Calculations on Cm(SO4)F (Pnma, no. 62) with r2SCAN yield a Cm-site μ_spin magnitude (incl. SO coupling) of 6.20 Bohr magnetons.
Calculations on SrRu2GeP (I4mm) with PBEsol yield a mean density of states in a window of roughly ±0.2 eV centred on EF of 0.460 states/eV per atom, a GH of 68.65 GPa, an aggregate Young's modulus Y (VRH) of 166.2 GPa, a C11 of 226.4 GPa, a C12 of 90.12 GPa and a C13 of 53.92 GPa.
Calculations on AlCoNiCu (Pmmm) with SevenNet-0 (machine-learned potential) (remark: doubtful: it relaxed to a cell whose proportions differ from the given one's by over 8%) yield a GH of 53.62 GPa, an aggregate Young's modulus Y (VRH) of 144.5 GPa, a Poisson's ratio (Voigt–Reuss–Hill average) of 0.348, a longitudinal wave velocity of the polycrystalline aggregate of 5.551 km/s, a polycrystalline shear wave velocity of 2.682 km/s and a θD from elastic constants of 396.6 K.
With G0W0+BSE, we obtain for CuF2Li (R-3m, no. 166) an exciton binding energy (lowest direct state) of 1.902 eV and an index of refraction at 589 nm (excitons included) of 1.978.
Calculations on NaHoSe2 (R-3m) (at 300 K) with r²SCAN+rVV10 yield a κL ∥ a (within one 100 nm grain) of 3.9 W/(m·K), a κL ∥ b (within one 100 nm grain) of 3.9 W/(m·K) and an intragrain lattice thermal conductivity along c for a grain size of 100 nm of 1.2 W/(m·K).
Calculations on Ba4P4Ti (P4_2/nmc, no. 137) with r²SCAN+rVV10 shifted to the HSE06 gap yield a theoretical absorption edge offset above Eg of 0.13 eV, an optical absorption edge at 10 μm⁻¹ (direct transitions only) of 1.89 eV, a direct optical absorption coefficient α at λ = 589 nm of 15 per μm and an ideal solar cell efficiency η (thickness L = 0.5 μm, direct absorption) of 28.8 %.
Calculations on Cu5Zn3 (P4/mmm, no. 123) with r2SCAN yield a free-carrier plasma frequency of 8.87 eV, a √⟨v_F²⟩ of 12.0 ×10⁵ m/s, a bulk resistivity × electron mean free path of 7.64 ×10⁻¹⁶ Ω m², a lowest plasma frequency ωp of 8.13 eV, a maximum Drude plasma frequency of 9.22 eV and a ρ0λ along the best axis of 7.09 ×10⁻¹⁶ Ω m².
With r²SCAN+rVV10 shifted to the HSE06 gap, we obtain for Rb2KNpS4 (P2/m) a refractive index at 589 nm in a direction 51° from the a axis of 2.27, a principal refractive index at 589 nm (axis inclined 32° to c) of 2.89 and a b-axis refractive index at 589 nm of 4.88.